Simulation summary

| crystal | space group | method | remark | result |
|---|---|---|---|---|
| BeNbO4Rb | P21 | DFT-r2SCAN | - | net magnetic moment 0.00 μB/formula unit |
| CrIr2O7 | P-1 | r2SCAN+rVV10 | - | total magnetic moment 0.47 μB per formula unit |
| GaMn2NRu | P4/mmm | DFT-PBEsol | another spin order may be lower | total spin moment 2.50 μB/formula unit |
| AgMoOF5 | P-1 | rev-vdW-DF2 | - | total magnetic moment per formula unit 0.00 μB |
| B2 CoHf | Pm-3m | r2SCAN+rVV10 | - | net magnetic moment 0.97 μB per formula unit |
| Al2Cd3MgNa2Te8 | P-4 | DFT-HSE06 | - | net moment 0.00 μB/formula unit |
| mercury(II) bromide iodide | Pmn21 | r2SCAN+rVV10 | - | magnetic moment 0.00 μB per formula unit |
| AgCoCu | Imm2 | DFT-r2SCAN | another spin order may be lower | net magnetic moment 1.77 μB per formula unit |
| Ge16InO48Sr15 | Fmm2 | r2SCANh | - | net moment 0.00 μB/formula unit |
| CoFeSi | P63/mmc | DFT-PBEsol | - | total spin moment 2.14 μB per formula unit |
| F3Li3O3W | P21/m | r2SCAN+rVV10 | - | magnetic moment per formula unit 0.00 μB |
| Pd4Ti2Zn | I4/mmm | DFT-r2SCAN | - | net moment 0.00 μB/formula unit |
| BaO6RuTe | P312 | DFT-HSE06 | other calculations of this phase find no net moment | total magnetic moment 2.00 μB/formula unit |
| Magnéli phase O13V7 | - | r2SCAN+U | - | total magnetic moment 9.0 μB per formula unit |
| Fe4P2Y | P42/mnm | DFT-PBE | - | total magnetic moment 3.49 μB per formula unit |
| HfN4Nb2Sc | P-3m1 | DFT-r2SCAN | - | total magnetic moment per formula unit 0.00 μB |
| CaIrSi3 | I4mm | DFT-r2SCAN | - | net moment per formula unit 0.00 μB |
| PbZnO3 | R-3 | r2SCAN+rVV10 | - | net magnetic moment 0.00 μB/formula unit |
| AuIrO4 | R-3m | r2SCAN+rVV10 | the magnetic order is undecided | total spin moment 0.70 μB per formula unit |
| Sn3S5 | Cc | r2SCAN+rVV10 | - | M_tot 0.00 μB per formula unit |
| Fe3O5 | Amm2 | DFT-PBE | another spin order may be lower | net magnetic moment 6.46 μB/formula unit |
| spinel cobalt orthogermanate | - | DFT-HSE06 | - | magnetic moment 6.00 μB per formula unit |
| BY4 | R-3m | DFT-r2SCAN | - | magnetic moment 2.19 μB per formula unit |
| NiSb2U | P4/nmm | PBEsol+SOC | not the ground state | M_tot 1.26 μB per formula unit |
| AlFe6Ir | R-3m | DFT-PBEsol | another spin order may be lower | magnetic moment 14.50 μB per formula unit |
| Cu6O8Pd | Immm | DFT-r2SCAN | - | net magnetic moment 0.01 μB/formula unit |
| CoNTh | P4/nmm | DFT-r2SCAN | - | total magnetic moment per formula unit 0.00 μB |
| CaReO3 | P21/m | DFT-r2SCAN | - | total magnetic moment per formula unit 0.00 μB |
| BaF6Os | R-3m | r2SCAN+D3(BJ)-ATM | another spin order may be lower | M_tot 2.0 μB per formula unit |
| AuFeMn2O6 | R3 | DFT-PBE | another spin order may be lower | net moment 1.0 μB/formula unit |
| Li2PuSe6Zr2 | C2/m | DFT-r2SCAN | - | total magnetic moment per formula unit 0.00 μB |
| CdO14P4V2 | P-1 | r2SCAN+U | the magnetic order is undecided | total spin moment 4.00 μB/formula unit |